Simulation summary

Rb2TlGaSn4 (Cc), temperature: 300 / derived from AMSET without the carriers' screening of phonons (r²SCAN's bands fitted to HSE06's, with spin-orbit coupling), and from the phonons' Boltzmann equation (r²SCAN) / peak p-type ZT at 600 K with the lattice thermal conductivity scaled from 300 K: 1.94
VCu (Cmme) / DFT-r2SCAN / formation energy from the elements: 0.0 eV/atom
CsIO4 (Pnma) / DFT-r2SCAN / vibrational free energy at 50 K: 54 meV/atom / vibrational free energy at 100 K: 48 meV/atom / vibrational free energy at 200 K: 26 meV/atom / vibrational free energy at 298 K: -5 meV/atom / vibrational free energy at 600 K: -137 meV/atom / vibrational free energy at 1000 K: -368 meV/atom
Fe2ZnSi (P4/mmm), +4.5% uniaxial strain along [001], other dimensions held / TM / average DOS within approximately ±0.2 eV of the Fermi level: 0.957 states/eV per atom / mean Fermi speed: 2.642 10⁵ m/s / spin polarisation near the Fermi level: -67.87 % / largest single-site spin moment (m_max): 0.766 μ_B / strain energy: 17.60 meV/atom / uniaxial stress (tension positive): 10.86 GPa
Sr3Sc2O5S (P4/mmm), +0.75% biaxial strain parallel to (001) / DFT-PBEsol / calculated energy band gap: 3.4 eV
Sr2Au3Al (Pmm2) / DFT-r2SCAN / shear modulus μ: 18.5 GPa / Young's modulus (Y): 50.0 GPa / Poisson's ratio σ: 0.35 / D_calc: 8.59 g/cc / K: 49.8 GPa / universal elastic anisotropy index: 0.60
Na2CdPbO4 (P2/m) / DFT-r2SCAN / formation energy from the elements: -1.5 eV/atom
SnPbGe3Si3 (Pm), +0.8% biaxial strain in the (001) plane / SevenNet-0 (machine-learned potential) (remark: without LO-TO splitting) / highest optical phonon frequency at Γ: 336 cm⁻¹
Rb2NiVS4 (Fddd) / r²SCAN+rVV10 / Bader volume averaged over Rb sites: 27.6 Å3 / Bader volume averaged over Ni sites: 12.8 Å3 / Bader volume averaged over V sites: 9.7 Å3 / Bader volume averaged over S sites: 31.6 Å3
open-framework Si (Si24), (0 1 0)-oriented surface, top layer Si, then Si / DFT-r2SCAN / workfunction: 4.8 eV [experiment: Si (Fd-3m): work function = 4.6 eV]
PaFeH6 (R-3m) / r²SCAN shifted to the HSE06 gap / calculated absorption edge offset above E_g: 0.03 eV / direct absorption edge (α = 10 μm⁻¹): 2.52 eV / direct contribution to the absorption coefficient at 589 nm: 0.00 per μm / ideal solar cell efficiency for a 0.5 μm thick absorber with direct absorption only: 14.2 %
Na2GeO3 (Cmc21) / DFT-r2SCAN / splitting of the top two valence bands: 0.00 eV